Ru2RhPt4H [I4/mmm] | r²SCAN | spectrally averaged (700–1350 nm) volume-normalised absorption of a small nanosphere in water: 1.7 μm² per μm³ | spectrally averaged (400–700 nm) volume-normalised absorption of a small nanosphere in water: 9.1 μm² per μm³
Sr2Mg2Rh [P21/m] | r²SCAN | spectrally averaged (700–1350 nm) volume-normalised absorption of a small nanosphere in water: 7.8 μm² per μm³ | spectrally averaged (400–700 nm) volume-normalised absorption of a small nanosphere in water: 36.7 μm² per μm³
CaLuPd2 [P4/mmm] | r²SCAN | spectrally averaged (700–1350 nm) volume-normalised absorption of a small nanosphere in water: 4.4 μm² per μm³ | spectrally averaged (400–700 nm) volume-normalised absorption of a small nanosphere in water: 39.6 μm² per μm³
ZrMoTc2 [Fm-3m], wavelength: 633, thickness: 10 | PBEsol | spectrally averaged (700–1350 nm) volume-normalised absorption of a small nanosphere in water: 2.1 μm² per μm³ | average interband ε2 from 800 to 2500 nm: 62.1